r²SCAN gives Bi substituting for Se (Bi(Se)) in Ag2CdSnSe4 (I-42m) (1-in-20 replacement) (remark: doubtful: the moment doesn't fit the electron count, so bands are partly filled on this k-mesh) a net spin moment of the cell of 0.750 μB and a largest spin moment on one atom of 0.242 μB.

r²SCAN+rVV10 gives a film of IrSi(011) on InPO4(010) (remark: this method failed a lab check: work of separation) a work of separation of 1.64 J/m².

r²SCAN+U predicts that CoScF5 (C2/c) has an energy above hull of 82 meV/atom and a density of 3.49 g/cm³.

r²SCAN gives Rb4Cd2PbSn (Amm2) an energy above hull of 0.0 meV/atom, a cohesive energy of 1.67 eV/atom, a density of 4.36 g/cm³ and a formation energy with spin-orbit coupling of -0.278 eV/atom.

GGA-PBEsol gives Li2InScSSe3 (P1) a formation energy of -1.14 eV per atom.

LDA predicts that In5AlP3Sb3 (Amm2) (uniaxially strained by +0.8% along [010]) has a calculated band gap of 0.00 eV.

PBE0 predicts that Al substituting for Mn (Al(Mn)) in RbMnI3 (P6_3/mmc) (1-in-6 replacement) has a calculated widest gap near the Fermi level of 1.893 eV, a calculated gap between filled and empty levels of 1.625 eV, a net spin moment of the cell of 4 μB and a largest spin moment on one atom of 4.531 μB.

r²SCAN+rVV10 predicts that C8H15Cl3N2O4 (P2_1) has an energy above hull of 216 meV/atom, a cohesive energy of 4.27 eV/atom and a density of 1.68 g/cm³.

r²SCAN+U+rVV10 predicts that chromium(V) fluoride (P2_1) has an elastic constant (C44) of 11.7 GPa, an elastic constant (C55) of 8.2 GPa, an elastic constant (C66) of 9.2 GPa, an elastic constant (C15) of -3.1 GPa, an elastic constant (C25) of 0.9 GPa and an elastic constant (C35) of -1.1 GPa.

r²SCAN predicts that a ScHf2Fe3(100) slab (P4/mmm) (top layer a half layer of Fe, then ScHf2) has a tensile surface stress averaged over directions of 0.7 N/m.

r²SCAN+rVV10 shifted to the HSE06 gap predicts that CdSb2O4 (C2/m) has a refractive index at long wavelengths of 2.17, an electronic permittivity of 4.72, a refractive index at 589 nm of 2.26, a birefringence at long wavelengths of 0.138, a birefringence at 589 nm of 0.163 and a Abbe number of 17.

r²SCAN with HSE06 band edges gives Mg substituting for Al (Mg(Al)) in dmitryivanovite (calcium monoaluminate) (4e site at (0.3, 0.1, 0.89), most favorable growth conditions for the defect) a formation energy with Fermi level in mid gap of 1.01 eV.